PBEsol+U run on (010) Cl1 H1 Ni1 O1 surface (#160), film thickness 9.7 Å finished: net magnetization = 0.50 μ_B/atom
DFT (r2SCAN) run on half-Heusler ZrPtSn finished: calculated band gap = 1.12 eV